{"compound": "Sr5Ta4O15", "space_group": "P-3c1", "method": "r2SCAN", "isochoric heat capacity (50 K) [J/(mol K)]": 98, "isochoric heat capacity (100 K) [J/(mol K)]": 235, "isochoric heat capacity (200 K) [J/(mol K)]": 396, "isochoric heat capacity (298 K) [J/(mol K)]": 475, "isochoric heat capacity (600 K) [J/(mol K)]": 559, "isochoric heat capacity (1000 K) [J/(mol K)]": 583}
{"compound": "strontium calcium arsenide (SrCa8As6)", "space_group": "R-3, no. 148", "method": "r2SCAN+rVV10", "isochoric heat capacity (50 K) [J/(mol K)]": 123, "isochoric heat capacity (100 K) [J/(mol K)]": 255, "isochoric heat capacity (200 K) [J/(mol K)]": 336, "isochoric heat capacity (298 K) [J/(mol K)]": 356, "isochoric heat capacity (600 K) [J/(mol K)]": 369, "isochoric heat capacity (1000 K) [J/(mol K)]": 372}